Formula, Symmetry, Case, Method, ΔE_ads(H₂O) at the RPBE level [eV]
ReCoAlSi, F4̄3m, "(110)-oriented surface, slab: large", RPBE, -0.32